Simulation summary

r²SCAN predicts that Sc3PdAu2In3 (space group P-62m) has a rms displacement at 298 K (Sc, c) of 0.082 Å, a rms displacement at 298 K (Sc, perpendicular to c) of 0.096 Å, a rms displacement at 298 K (Pd, c) of 0.098 Å, a rms displacement at 298 K (Pd, perpendicular to c) of 0.089 Å, a rms displacement at 298 K (Au, c) of 0.126 Å and a rms displacement at 298 K (Au, perpendicular to c) of 0.078 Å.
r²SCAN predicts that InZn2SbO6 (space group R3, No. 146) has a rms displacement at 298 K (Zn, c) of 0.099 Å, a rms displacement at 298 K (Zn, perpendicular to c) of 0.075 Å, a rms displacement at 298 K (In, c) of 0.068 Å, a rms displacement at 298 K (In, perpendicular to c) of 0.062 Å, a rms displacement at 298 K (Sb, c) of 0.058 Å and a rms displacement at 298 K (Sb, perpendicular to c) of 0.055 Å.
r²SCAN gives MnP-type zirconium monotelluride a rms displacement at 298 K (Zr, a) of 0.072 Å, a rms displacement at 298 K (Zr, b) of 0.083 Å, a rms displacement at 298 K (Zr, c) of 0.072 Å, a rms displacement at 298 K (Te, a) of 0.076 Å, a rms displacement at 298 K (Te, b) of 0.074 Å and a rms displacement at 298 K (Te, c) of 0.077 Å.
r²SCAN gives farringtonite magnesium phosphate a rms displacement at 298 K (O, a) of 0.088 Å, a rms displacement at 298 K (O, b) of 0.083 Å and a rms displacement at 298 K (O, c) of 0.090 Å.
r2SCAN+U predicts that VWO4 (space group P-1) has a rms displacement at 298 K (V, a) of 0.060 Å, a rms displacement at 298 K (V, b) of 0.057 Å, a rms displacement at 298 K (V, c) of 0.060 Å, a rms displacement at 298 K (W, a) of 0.055 Å, a rms displacement at 298 K (W, b) of 0.052 Å and a rms displacement at 298 K (W, c) of 0.053 Å.
r²SCAN predicts that Cu2SrO3 (space group Cmmm, No. 65) has a rms displacement at 298 K (O, a) of 0.076 Å, a rms displacement at 298 K (O, b) of 0.071 Å and a rms displacement at 298 K (O, c) of 0.120 Å.
r2SCAN+U gives CoMn(PO4)2 (space group P21/m) a rms displacement at 298 K (P, a) of 0.072 Å, a rms displacement at 298 K (P, b) of 0.069 Å, a rms displacement at 298 K (P, c) of 0.064 Å, a rms displacement at 298 K (O, a) of 0.085 Å, a rms displacement at 298 K (O, b) of 0.091 Å and a rms displacement at 298 K (O, c) of 0.085 Å.
r²SCAN gives GaAlP2O8 (space group C2, No. 5) a rms displacement at 298 K (Ga, a) of 0.100 Å, a rms displacement at 298 K (Ga, b) of 0.101 Å, a rms displacement at 298 K (Ga, c) of 0.095 Å, a rms displacement at 298 K (Al, a) of 0.098 Å, a rms displacement at 298 K (Al, b) of 0.097 Å and a rms displacement at 298 K (Al, c) of 0.099 Å.
r2SCAN+U predicts that VGaZnO4 (space group C2/m, No. 12) has a rms displacement at 298 K (V, a) of 0.062 Å, a rms displacement at 298 K (V, b) of 0.060 Å, a rms displacement at 298 K (V, c) of 0.064 Å, a rms displacement at 298 K (O, a) of 0.071 Å, a rms displacement at 298 K (O, b) of 0.071 Å and a rms displacement at 298 K (O, c) of 0.068 Å.
r²SCAN gives CuRbC2 (space group P42/mmc, No. 131) a rms displacement at 298 K (Rb, c) of 0.176 Å, a rms displacement at 298 K (Rb, perpendicular to c) of 0.204 Å, a rms displacement at 298 K (Cu, c) of 0.230 Å, a rms displacement at 298 K (Cu, perpendicular to c) of 0.152 Å, a rms displacement at 298 K (C, c) of 0.212 Å and a rms displacement at 298 K (C, perpendicular to c) of 0.152 Å.
r2SCAN+rVV10 predicts that Tl4HgBr6 (space group P4/mnc) has a rms displacement at 298 K (Tl, c) of 0.201 Å, a rms displacement at 298 K (Tl, perpendicular to c) of 0.176 Å, a rms displacement at 298 K (Hg, c) of 0.138 Å, a rms displacement at 298 K (Hg, perpendicular to c) of 0.204 Å, a rms displacement at 298 K (Br, c) of 0.149 Å and a rms displacement at 298 K (Br, perpendicular to c) of 0.156 Å.
r²SCAN predicts that VCaTeO6 (space group P-31c, No. 163) has a rms displacement at 298 K (Ca, c) of 0.079 Å, a rms displacement at 298 K (Ca, perpendicular to c) of 0.097 Å, a rms displacement at 298 K (V, c) of 0.090 Å, a rms displacement at 298 K (V, perpendicular to c) of 0.078 Å, a rms displacement at 298 K (Te, c) of 0.086 Å and a rms displacement at 298 K (Te, perpendicular to c) of 0.071 Å.